Simulation summary

We ran DFT-r2SCAN on the (0 0 1) face of RbSrCl3 [No. 62] (11.4 Å film) and found that its surface formation energy is 0.3 J/m2. When La2CuInS5 [No. 36] (at 300 K) is calculated with DFT-r2SCAN, the median MFP of heat-carrying phonons is 29 nm, the median speed of heat-carrying phonons is 2.3 km/s and the thermal-conductivity-weighted median phonon lifetime is 11 ps. We ran DFT-r2SCAN on NbCo2Ni [No. 166] and found that its mean Bader charge on niobium atoms is 1.24 e, its mean Bader charge on cobalt atoms is -0.41 e and its mean Bader charge on nickel atoms is -0.42 e. We ran DFT-r2SCAN on the (1 1 0) face of Sr4Ag [No. 43] (10.4 Å film) and found that its D(E) averaged from about 0.2 eV below to about 0.2 eV above EF is 0.955 states/eV per atom. We ran DFT-r2SCAN on EuZn13 [Fm-3c] and found that its site-projected magnetic moment of Eu is 6.89 μB. When FeCo7Ir2 [No. 2] is calculated with DFT-r2SCAN, the DOS at the Fermi level (SOC included) is 0.68 per eV per atom and the SOC-corrected cohesive energy is 4.98 eV per atom. We ran r²SCAN+rVV10 on the Mössbauer hyperfine parameters of 121Sb in Ba4SbPO [No. 107] and found that its Sb Mössbauer isomer shift with respect to InSb is 1.28 mm/s, its nuclear quadrupole coupling constant of antimony is 2.56 mm/s, its electric field gradient Vzz at Sb is -5.85 ×10²¹ V/m² and its ηQ(Sb) is 0.00. We ran r²SCAN+U shifted to the HSE06 gap on Mn7CrO16 [No. 10] and found that its theoretical energy difference ΔE (absorption onset minus band gap) is 0.12 eV, its direct absorption edge (α = 10 μm⁻¹) is 2.77 eV, its linear absorption coefficient (direct transitions, 589 nm) is 0.00 per μm and its ideal solar cell efficiency for a 0.5 μm thick absorber with direct absorption only is 14.7 %. We ran r²SCAN with HSE06 band edges on the TiGa3/AlN (000-1) interface (remark: this method failed its lab check) and found that its φBn is 2.06 eV and its φBp is 3.55 eV. We ran DFT-r2SCAN on NbMnCo [No. 74] and found that its imaginary part of the dielectric constant due to interband transitions at 3 eV is 23 and its imaginary part of the dielectric constant due to interband transitions at 5 eV is 10. We ran DFT-r2SCAN on Ti2Pd8Ge [No. 71] and found that its imaginary part of the dielectric constant due to interband transitions at 3 eV is 21 and its imaginary part of the dielectric constant due to interband transitions at 5 eV is 6.9. We ran DFT-r2SCAN on K5Na(S2O6)2Cl2 [P4/mnc] (remark: has imaginary modes; without LO-TO splitting) and found that its highest-frequency Γ mode without LO–TO splitting is 1275 cm^-1. We ran DFT-r2SCAN on Sc2ReB6 [No. 55] and found that its occupation n_3d per Sc atom is 1.8, its occupied Sc 3d band center relative to the Fermi level is -2.97 eV, its occupation n_5d per Re atom is 5.8, its occupied Re 5d band center relative to the Fermi level is -3.00 eV, its occupation n_2p per B atom is 2.6 and its occupied B 2p band center relative to the Fermi level is -4.42 eV. We ran r²SCAN shifted to the HSE06 gap + spin-orbit coupling on Ac2BiH3 [C2/m] and found that its refractive index n (λ → ∞) is 3.34, its ion-clamped dielectric constant is 11.2, its n at 589 nm is 3.54, its long-wavelength refractive-index anisotropy is 0.145, its Δn(589 nm) is 1.043 and its direct absorption edge (α = 1 μm⁻¹) is 1.12 eV. We ran DFT-r2SCAN on NiPS [No. 198] and found that its net spin moment is 0.2 μB/atom. When LiTaSe3 [No. 161] is calculated with DFT-HSE06 (remark: doubtful: the cells may differ in a second way, such as a distortion that only some of them made, so their differences needn't come from the stated change), the theoretical VBM–CBM gap is 1.3 eV.